Computed values

PBEsol gives Z phase (CrNbN) a net magnetic moment of 0.00 μB/atom.